DFT results

Nb$_{2}$CP (space group P6$_{3}$/mmc)
functional: r2SCAN
50 K vibrational entropy: 2.4 J/(mol K)
100 K vibrational entropy: 16.4 J/(mol K)
200 K vibrational entropy: 50.8 J/(mol K)
298 K vibrational entropy: 80.0 J/(mol K)
600 K vibrational entropy: 142.0 J/(mol K)
1000 K vibrational entropy: 190.8 J/(mol K)